With r²SCAN, we obtain for GdAu2In in Fm-3m (remark: the magnetic order is undecided) a magnetic moment per formula unit of 0.00 μB.